DFT results

At the HSE06 level, FrYS2 [R-3m] shows a volume of the unit cell (hexagonal axes) of 357.7 Å³ and a number of atoms in the cell of 12.
At the r2SCAN level, VMoSi2Ge2 [Aem2, no. 39] shows a unit cell volume (24 atoms) of 332.8 Å³ and a volume per atom of 13.87 Å³.